Ra₂Mn₂OSe₂F₂ in I4/mmm by DFT-r2SCAN -> enthalpy of formation -2.5 eV/atom
cubic Mg₂Si(111) grown on rhombohedral RbHoO₂(10-14) by r²SCAN+rVV10 -> work of interfacial separation 0.877 J/m2, minimum atom–atom distance between film and substrate 2.03 Å, dipole-induced potential shift at the interface 2.58 eV
CuBe₂GaTe₄ in I-4, temperature: 300 by r²SCAN+rVV10 -> r2SCAN Boltzmann-transport lattice thermal conductivity κ_l along the best-conducting direction at 300 K 19.64 W/m·K, r2SCAN-BTE orientationally averaged lattice thermal conductivity at 300 K in the isotopically pure limit 19.95 W/m·K, 4-phonon to total scattering rate ratio for heat-carrying modes (phonon BTE, r2SCAN, 300 K) 9.4 %, κ-weighted median phonon MFP (r2SCAN, BTE, 300 K) 229.9 nm, aa component of the lattice thermal conductivity tensor at 300 K (BTE with r2SCAN force constants) 19.64 W/m·K, phonon thermal conductivity along b at 300 K from r²SCAN Boltzmann transport calculations 19.64 W/m·K
Hf₃O₃N₂ in Cmcm by DFT-r2SCAN -> hull distance 25 meV atom⁻¹, cohesive energy of the solid 7.61 eV/atom, density 9.10 g/cm3, formation enthalpy with spin-orbit coupling -2.958 eV/atom
BiSbTe in Pnma by r²SCAN+rVV10 -> modulus of the antimony nuclear quadrupole coupling e²Qq/h 164 MHz, frequency of the uppermost Sb NQR line 49.1 MHz, principal EFG component V_zz at the Te site -33.0 ×10²¹ V/m², Te quadrupolar asymmetry parameter η_Q 0.08
V₂Ru₃Zn in P4/mmm, point defect Cu_Ru (next to 6 Ru and 8 V), sublattice concentration 1/12 by DFT-PBEsol -> energy of substitution 0.6 eV
HfZrO4 in Pc, La on Hf's site next to Ta on Hf's site, an ordered alloy by DFT-r2SCAN -> binding energy of the complex (positive means attraction) for La_Hf⁰ + Ta_Hf⁺ ⇌ (La_Hf-Ta_Hf)⁺ 0.12 eV, binding energy of the complex (positive means attraction) for La_Hf⁻ + Ta_Hf⁺ ⇌ (La_Hf-Ta_Hf)⁰ 0.26 eV, binding energy of the complex (positive means attraction) for La_Hf⁻ + Ta_Hf⁰ ⇌ (La_Hf-Ta_Hf)⁻ 0.10 eV, binding energy of the complex (positive means attraction) for La_Hf⁻ + Ta_Hf⁻ ⇌ (La_Hf-Ta_Hf)²⁻ 0.05 eV
W in Im-3m by DFT-r2SCAN -> relative increase in electrical resistivity with temperature at 300 K 0.37 % per K, ρ(77 K) 0.66 μΩ-cm, electrical resistivity ρ at 300 K of a 8 nm wire oriented along the most favourable of the three axes 18 μΩ-cm, current-weighted average electron MFP ⟨ℓ⟩ at 300 K 19 nm, transport relaxation time τ_tr (Drude model, 300 K) 17 fs, κ_el at 300 K from the Wiedemann–Franz relation 140 W/m·K
ScGa₂MoO₆ in C2/c by r²SCAN+U -> hull distance 13 meV atom⁻¹, density 5.27 g/cm3
MgAu₂In in Fm-3m by revTPSS -> average volume per atom 18 Å³/atom
PbHf₃O₈ in P2 by DFT-r2SCAN -> enthalpy of formation -3.1 eV/atom
CsGdS2 in P63/mmc, at 300 K by r²SCAN+rVV10 -> third-order force as a percentage of the second-order force for classical thermal displacements 20, percentage contribution of four-phonon processes to the scattering of heat-carrying phonons 10, percentage contribution of tunneling to thermal conductivity 2
Fm-3m PbS(100) on F-43m AlSb(110) by r²SCAN+rVV10 -> work of interfacial separation 0.71 J/m2, minimum atom–atom distance between film and substrate 2.32 Å
Sr₂InZrO₆ in P2₁/c by DFT-r2SCAN -> second-order elastic constant C44 59.6 GPa, second-order elastic constant C55 52.7 GPa, second-order elastic constant C66 65.9 GPa, second-order elastic constant C15 0.3 GPa, second-order elastic constant C25 -3.6 GPa, second-order elastic constant C35 2.9 GPa
Mg2NF in I41/amd, (001) surface, 5.0 Å film by MS-B86bl -> surface electron affinity 2.1 eV
Mn₃GeN in Pm-3m by DFT-r2SCAN -> site-resolved magnetic moment (Ge) -0.04 μ_B
K₂HgI₃Br in Ama2 by r²SCAN+rVV10 -> enthalpy of formation -1.2 eV/atom
Ti₃AgN in Cmcm by DFT-r2SCAN -> modulus of rigidity 71 GPa, Young's modulus 184 GPa
Ca3AgGa3Ge2 in P-62m by DFT-r2SCAN -> ε_2 at 0.5 eV excluding the intraband (Drude) term 6.9, ε_2 at 0.75 eV excluding the intraband (Drude) term 12, ε_2 at 1 eV excluding the intraband (Drude) term 23, ε_2 at 1.25 eV excluding the intraband (Drude) term 45, ε_2 at 1.5 eV excluding the intraband (Drude) term 31, ε_2 at 2 eV excluding the intraband (Drude) term 35
MgPb₂Zn₂Se₅ in I-4m2 by DFT-r2SCAN -> CBM effective mass 1.41 m_0
Mg₃GaO in Pm-3m by DFT-PBEsol -> enthalpy of formation -1.0 eV/atom
NiCrO₄·H₂O in C2/c by r²SCAN+U -> ΔE to next VB (same spin) 0.19 eV
LaRhSb2 in C2/m, Ni substituting for Rh, 1 in 8 by SevenNet-l3i5 (machine-learned potential) -> energy of substitution 0.4 eV
Rh₂Au₃Zn₄ in P-3m1 by DFT-r2SCAN (remark: metallic, and in good metals electrons carry most of the heat) -> Pugh's ratio B/G 3.18, longitudinal elastic wave velocity (v_l) 4.15 km s⁻¹, sound velocity v_T (shear mode) 1.95 km s⁻¹, mean acoustic wave velocity 2.20 km s⁻¹, T_D 267 K, minimum phonon thermal conductivity 0.74 W/m·K